First-principles data

B1 calcium telluride by MACE-MPA-0 (machine-learned potential) → unit cell volume 262.1 Å³, number of formula units Z 4, volume per atom 32.76 Å³